Calculated properties

Sc$_3$AsTe$_3$ in Pm-3m / r2SCAN+rVV10 / net moment: 0.00 μB/formula unit
Mn2V3O8 in P63mc / DFT (r2SCAN) / net moment: 0.00 μB/formula unit
YNiSi$_2$ in Cmcm / DFT (r2SCAN) / net moment: 0.00 μB/formula unit
VPd6In in P4/mmm / TM (remark: other calculations of this phase find no net moment) / net moment: 0.82 μB/formula unit
NaAgGeSeS$_2$ in Cc / r2SCAN+rVV10 / net moment: 0.00 μB/formula unit
ScRh3B2 in P6/mmm / DFT (r2SCAN) (remark: the magnetic order is undecided) / net moment: 0.00 μB/formula unit
Ba2LaRuO6 in C2/m / SCAN / net moment: 0.00 μB/formula unit
Na$_2$PuZrTe$_4$ in P2/m / r2SCAN+rVV10 / net moment: 0.00 μB/formula unit
RhTe in P2$_1$/c / r2SCAN+rVV10 / net moment: 0.00 μB/formula unit
TiMn2Se6 in P-3m1 / hybrid DFT (HSE06) / net moment: 6.03 μB/formula unit
MoZnAl$_2$ in I4/mmm / DFT (r2SCAN) / net moment: 0.00 μB/formula unit
Li$_3$TaO$_4$ in C2/c / DFT (r2SCAN) / net moment: 0.00 μB/formula unit
LuPdAl$_2$ in Cmcm / DFT-PBEsol / net moment: 0.00 μB/formula unit
RbBiO3 in C2/m / r2SCAN+rVV10 / net moment: 0.00 μB/formula unit
Ti$_4$Co$_7$Ge$_4$ in P-43m / DFT (r2SCAN) / net moment: 5.53 μB/formula unit
Fe$_8$CN in Fm-3m / DFT-PBE (remark: doubtful; another spin order may be lower) / net moment: 18.78 μB/formula unit
Cu5PtCl12 in C2/m / r2SCAN+U+rVV10 / net moment: 3.00 μB/formula unit
SrFeSb2O6 in R3 / AK13 (remark: another spin order may be lower) / net moment: 4.0 μB/formula unit
PbCaTiRuO6 in I-4 / DFT-PBE (remark: another spin order may be lower) / net moment: 2.0 μB/formula unit
Ca$_2$MnNi$_4$As$_3$ in P-4m2 / DFT (r2SCAN) / net moment: 0.00 μB/formula unit
LaInSiO$_5$ in C2/c / hybrid DFT (HSE06) / net moment: 0.00 μB/formula unit
CuCo$_2$O$_4$ in Fd-3m / DFT (LDA) / net moment: 0.90 μB/formula unit
YbCl2 in P42/mnm / hybrid DFT (HSE06) / net moment: 0.00 μB/formula unit
Nb3N2 in R-3c / hybrid DFT (HSE06) / net moment: 0.00 μB/formula unit